Simulation summary

crystal, space group, case, theory, remark, result
IrCu2Ti, P4mm, cell parameters taken from TiCu2Al, MS2, -, density of states within about 0.2 eV of the Fermi level 0.727 states/eV per atom; mean Fermi velocity 3.120 10⁵ m/s
amorphous Sn51Zn49 oxide, -, -, r2SCAN+rVV10, a learned potential made the glass, density 6.23 g/cm³
ordered In0.875Ga0.125P, F-43m, "(1 0 0) face, a half layer of In termination above 4 P, from the bulk band edges", HSE, -, surface electron affinity 3.63 eV
PdCs2TeO6, P-3m1, -, r2SCAN shifted to the HSE06 gap, -, refractive index at 589 nm (across c) 1.86; refractive index at 589 nm (along c) 2.29
GaSe2, P-1, -, r2SCAN+rVV10, -, energy above hull 99 meV/atom; cohesive energy 3.29 eV/atom; density 4.93 g/cm³
SnNiNb, F-43m, 1.5 GPa, HSE, -, lowest optical phonon at the zone centre (negative if imaginary) 201.2 cm⁻¹
NiIr3La2P4, P-4m2, shear strain of +3.6% between the [110] and [001] directions, PBEsol+DMFT, -, theoretical band gap 0.00 eV
PuBiK2Se4, P2/m, -, r2SCAN+rVV10, -, other spins edge below the valence band top 1.03 eV; other spins edge above the conduction band bottom 0.37 eV
RhHfP, Pnma, -, r²SCAN, -, net moment 0.00 μB/atom
InZnPS, R3m, -, r²SCAN, -, powder d 23.0 pm/V; largest d with pump and harmonic polarised alike 46.3 pm/V; Miller ratio 0.092 pm/V
RhNaS2, P-3m1, -, GGA-PBEsol, -, volume 17.5 Å³/atom
AlCu7La2, P-4m2, -, r²SCAN, -, plasma frequency 4.50 eV; rms Fermi velocity 5.23 ×10⁵ m/s; resistivity times mean free path 13.4 ×10⁻¹⁶ Ω m²; lowest plasma frequency 3.18 eV; highest plasma frequency 5.04 eV; resistivity times mean free path along best axis 10.6 ×10⁻¹⁶ Ω m²
Rb3NpO4(OH)2·3H2O, C2/c, -, HSE, -, electronic permittivity 2.53; refractive index 1.59; birefringence 0.084; reflectance below the gap 0.052; electronic polarisability 21.2 Å³ per formula unit
(NH4)2CuCl4·2H2O, P4_2/mnm, -, r2SCAN+rVV10, -, elastic constant (C11) 36.0 GPa; elastic constant (C12) 20.1 GPa; elastic constant (C13) 18.9 GPa; elastic constant (C33) 52.1 GPa; elastic constant (C44) 12.8 GPa; elastic constant (C66) 15.2 GPa
NaYSTe, R3m, cell parameters taken from YInSTe, GGA-PBEsol, -, lowest optical phonon at the zone centre (negative if imaginary) 68.37 cm⁻¹
Sn2CdZnO6, R3, -, GGA-PBEsol, doubtful, static permittivity 15.9